crystal & space group & case & method & remark & result \\
\hline
NaLaSnTe3 & Imm2, no. 44 & - & r2SCAN+rVV10 & - & formation enthalpy -1.2 eV/atom \\
ordered GaP0.2Sb0.8 & R3m, no. 160 & - & PET-OMAD-S (machine-learned potential) & - & G_VRH 27.43 GPa; isotropic Young's modulus in the Voigt–Reuss–Hill (VRH) scheme 70.03 GPa; C11 93.00 GPa; C12 33.78 GPa; C13 27.90 GPa; C33 104.6 GPa \\
ZnBeSe2 & I-42d & Li on Be's site & r2SCAN with HSE06 band edges & further charges may be stable & number of unpaired electrons (q = 0) 1; number of unpaired electrons (q = -1) 0.00 \\
VIrB3 & Cmcm, no. 63 & Mössbauer signal from 193Ir nuclei & r²SCAN & - & δ(Ir) relative to metallic Ir -0.88 mm/s \\
KLuPo2 & P63/mmc, no. 194 & - & r2SCAN+rVV10 & - & mean K Bader volume 23.2 Å³; mean Lu Bader volume 16.9 Å³; mean Po Bader volume 52.2 Å³ \\
Tl2MnBr4 & P21/m, no. 11 & - & r2SCAN+U+rVV10 & - & largest sphere-integrated spin magnetisation 4.38 μ_B \\
NiCuAuZn & Pmmm, no. 47 & - & PBEsol with spin–orbit coupling & - & (1/ρ)(dρ/dT) at 300 K 0.36 % per K; electrical resistivity at 77 K 1.1 μΩ·cm; 8 nm wire resistivity at 300 K along the best of three axes 18 μΩ·cm; current-weighted carrier mean free path ℓ (300 K) 25 nm; transport relaxation time τ_tr (Drude model, 300 K) 32 fs; electronic thermal conductivity from the Wiedemann–Franz law at 300 K 120 W/(m·K) \\
(1 0 3) Ti3W5Co2 surface & P4/mmm, no. 123 & - & r²SCAN & - & work function φ 4.0 eV \\
Na4Ag2AsP & Amm2 & - & r²SCAN & - & formation enthalpy -0.5 eV/atom \\
Ni2RhIr2 & C2/m, no. 12 & - & r²SCAN & - & plasma energy ħω_p 4.08 eV; root mean square (RMS) electron velocity on the Fermi surface 2.79 ×10⁵ m/s; λ × ρ_0 9.20 ×10⁻¹⁶ Ω m²; min. plasma freq. 3.63 eV; maximum plasma frequency 4.42 eV; ρλ along the most favorable axis 8.41 ×10⁻¹⁶ Ω m² \\
RbScGeCl6 & P312, no. 149 & - & r2SCAN+rVV10 shifted to the HSE06 gap & - & optical absorption edge at 1 μm⁻¹ (direct transitions only) 4.36 eV; calculated excess of the optical onset over the energy gap 0.02 eV; optical absorption edge at 10 μm⁻¹ (direct transitions only) 4.36 eV; direct absorption coefficient at 589 nm 0.00 per μm; photovoltaic efficiency limit of a 0.5 μm film from direct optical transitions 0.0 % \\
Ca3MnBr8 & R-3m, no. 166 & - & r2SCAN+U+rVV10 & - & separation of the two highest valence bands in the VBM spin channel 0.12 eV \\